Simulation summary

compound & space group & theory & result \\
\hline
MgFeSnF6 & C2 & r2SCAN+U & elastic tensor component C$_{46}$ 10.0 GPa \\
tetragonal Ba3 In2 Mg1 & P4/mmm & r²SCAN & elastic tensor component C$_{11}$ 30.7 GPa; elastic tensor component C$_{12}$ 17.3 GPa; elastic tensor component C$_{13}$ 17.2 GPa; elastic tensor component C$_{33}$ 28.7 GPa; elastic tensor component C$_{44}$ 20.9 GPa; elastic tensor component C$_{66}$ 20.4 GPa \\